Task: estimate the r2SCAN+rVV10 result for AlGaAs$_2$ (100) (P$\bar{4}$m2) [zincblende (110)] deposited on barium hydride bromide (101) (P4/nmm).
Answer: ideal work of separation (W$_{sep}$) 0.73 J/m², shortest interatomic distance across the interface 1.72 Å and interface dipole potential 1.49 eV

Task: estimate the HSE06 result for ordered Mg$_{0.5}$Zn$_{0.5}$S [#26] (-2.4% uniaxial deformation along [010]).
Answer: m$_e$* 0.24 m0

Task: estimate the r²SCAN result for the calcium rhodium phosphide CaRh$_5$P$_2$ [#71].
Answer: ε″ (interband, 0.5 eV) 56, ε″ (interband, 0.75 eV) 45, ε″ (interband, 1 eV) 44, ε″ (interband, 1.25 eV) 37, ε″ (interband, 1.5 eV) 30 and ε″ (interband, 2 eV) 20

Task: estimate the LDA result for Ba2Sb2O5 [P21/c].
Answer: atomic volume 16.7 Å3/atom

Q: What does LC-ωPBE give for scheelite SrWO4 [I41/a] (on the r2SCAN structure)?
A: The theoretical band gap is 11.76 eV.

Q: What does r2SCAN+rVV10 give for the barium gold phosphide Ba$_2$Au$_2$P [#12]?
A: The atomic volume is 29.1 Å3/atom.

Q: What does r²SCAN give for AgAuSn$_4$ intermetallic [#119]?
A: The silver 4d density of states at the Fermi energy per eV per silver atom is 0.062, the gold 5d density of states at the Fermi energy per eV per gold atom is 0.089, the tin 5s density of states at the Fermi energy per eV per tin atom is 0.069 and the tin 5p density of states at the Fermi energy per eV per tin atom is 0.49.

Task: estimate the GW (G₀W₀@r2SCAN) result for the zinc hafnium oxide Zn$_2$HfO$_4$ [#12].
Answer: theoretical band gap 5.12 eV